{"compound": "orthorhombic HfNTi", "space_group": "Cmmm", "method": "DFT-PBE", "cell volume [Å³]": 167.8, "number of formula units Z": 4}
{"compound": "A15 GeMo₃", "method": "LAK", "unit cell volume (Z = 2) [Å³]": 124.9}
{"compound": "tetragonal BFe₂Ga₂Y", "space_group": "P4/mmm", "method": "DFT-r2SCAN", "cell volume [Å³]": 87.42, "number of atoms in the cell": 6}
{"compound": "YTa3N6", "space_group": "P21/m", "method": "DFT-r2SCAN", "unit cell volume [Å³]": 214.2, "number of atoms in the cell": 20}
{"compound": "CsCl-type CdSr", "method": "PBE+D3(BJ)", "conventional cell volume (2 atoms) [Å³]": 63.95}
{"compound": "cubic Ru₂TeZn", "space_group": "Fm3̄m", "method": "DFT-r2SCAN", "cell volume (Z = 4) [Å³]": 240.3}
{"compound": "monoclinic As₄NbP₄Ta₃", "space_group": "Cm", "method": "DFT-PBEsol", "volume of the conventional unit cell [Å³]": 399.8, "number of formula units Z": 2}
{"compound": "rhombohedral Bi₂LuMg₂Rh₅", "space_group": "R3̄m", "method": "DFT-r2SCAN", "unit cell volume (hexagonal axes, Z = 3) [Å³]": 514.5}
{"compound": "FeB-type hafnium monoboride", "method": "DFT-r2SCAN", "unit cell volume [Å³]": 103.3, "number of atoms in the cell": 8}
{"compound": "tetragonal AsGeNb", "space_group": "P4/nmm", "method": "DFT-r2SCAN", "cell volume (6 atoms) [Å³]": 102.2, "volume per atom [Å³]": 17.03}
{"compound": "orthorhombic indium(II) sulfide", "space_group": "Pnnm", "method": "MACE-MPA-0+D3(BJ) (machine-learned potential)", "cell volume V [Å³]": 187.1, "number of formula units Z": 4}
{"compound": "trigonal Ni₂P₂Ta", "space_group": "P3̄m1", "method": "r2SCAN+rVV10", "unit cell volume (Z = 1) [Å³]": 66.48, "volume per atom [Å³]": 13.30}
{"compound": "GdAlO3 perovskite", "space_group": "Pnma", "method": "AM05", "unit cell volume [Å³]": 206.8, "number of formula units Z": 4}
{"compound": "In3GaP4", "space_group": "P-43m", "method": "DFT-r2SCAN", "unit cell volume (8 atoms) [Å³]": 194.3}
{"compound": "cubic CuNiScSn", "space_group": "F4̄3m", "method": "PET-OMat-S (machine-learned potential)", "cell volume [Å³]": 252.7, "number of formula units Z": 4}
{"compound": "trigonal Cu₃I₇Se₂Sn₄", "space_group": "P3m1", "method": "HSE06+D3", "unit cell volume [Å³]": 487.5, "number of formula units Z": 1}
{"compound": "vacancy-ordered double perovskite caesium zirconium chloride", "method": "r2SCAN+rVV10", "conventional cell volume (36 atoms) [Å³]": 1097}
{"compound": "BaZnO2", "space_group": "Pnma", "method": "DFT-r2SCAN", "conventional cell volume [Å³]": 253.6, "number of formula units Z": 4, "volume per atom [Å³]": 15.85}
{"compound": "vacancy-ordered double perovskite cesium hexaiodostannate(IV)", "method": "PBE+D3", "cell volume [Å³]": 1706, "number of formula units Z": 4}
{"compound": "orthorhombic P₆Si₂Sr₅", "space_group": "Pbam", "method": "r2SCAN+rVV10", "volume of the unit cell (26 atoms) [Å³]": 642.2}
{"compound": "tetragonal Ag₂CuS₄Sb", "space_group": "I4̄2m", "method": "DFT-r2SCAN", "conventional cell volume [Å³]": 358.0, "number of atoms in the cell": 16}
{"compound": "ZnRuAs", "space_group": "P-62m", "method": "DFT-r2SCAN", "cell volume V (9 atoms) [Å³]": 133.8}
{"compound": "tetragonal Ag₆Ga₂Y", "space_group": "P4/mmm", "method": "DFT-r2SCAN", "unit cell volume [Å³]": 167.0, "number of atoms in the cell": 9}
{"compound": "kesterite-type copper zinc tin sulphide", "method": "HSE06+D3", "unit cell volume (Z = 2) [Å³]": 309.9}
{"compound": "tetragonal AgAl₄IrNi₂", "space_group": "I4mm", "method": "DFT (LDA)", "cell volume [Å³]": 207.6, "number of atoms in the cell": 16}
{"compound": "rhombohedral BaO₃Ta", "space_group": "R3̄m", "method": "DFT-PBEsol", "cell volume (hexagonal axes, 15 atoms) [Å³]": 204.2}
{"compound": "orthorhombic Bi₃Te", "space_group": "Pmm2", "method": "r2SCAN+rVV10", "unit-cell volume [Å³]": 134.9, "number of formula units Z": 1}
{"compound": "tetragonal Rh₂ScSi₂", "space_group": "I4/mmm", "method": "DFT-r2SCAN", "unit-cell volume (10 atoms) [Å³]": 153.9}
{"compound": "monoclinic F₅InMg", "space_group": "C2/c", "method": "DFT-r2SCAN", "unit-cell volume [Å³]": 366.0, "number of atoms in the cell": 28}
{"compound": "orthorhombic PScTe", "space_group": "Pnma", "method": "DFT-r2SCAN", "unit cell volume (12 atoms) [Å³]": 254.5}
{"compound": "tetragonal CoMn₃Ni₈", "space_group": "P4/mmm", "method": "MEAM (force field)", "unit cell volume (Z = 1) [Å³]": 135.4}
{"compound": "orthorhombic As₂GeK₂", "space_group": "Ibam", "method": "r2SCAN+rVV10", "volume of the conventional unit cell [Å³]": 603.6, "number of formula units Z": 4}